Compound  Space group  Method  Result
Ti4V3Fe5  Amm2, No. 38  r2SCAN  energy above hull 41 meV/atom; cohesive energy 4.81 eV/atom; states at Fermi level 0.73 per eV per atom; unenhanced Sommerfeld coefficient 20.6 mJ/(mol K²); density 6.37 g/cm³
CuFeIrO6  P-31c, No. 163  r²SCAN+U  energy above hull 130 meV/atom; states at Fermi level 0.31 per eV per atom; unenhanced Sommerfeld coefficient 6.48 mJ/(mol K²); density 7.34 g/cm³; formation energy with spin-orbit coupling -0.921 eV/atom